First-principles data

| Formula | Space group | Case | Functional | Remark | Tensile surface stress averaged over directions [N/m] |
|---|---|---|---|---|---|
| PrMoO4Br | P-1 | (001) surface plane, O-terminated, with Br and Mo beneath | DFT (r2SCAN) | 4f levels left out | 1.0 |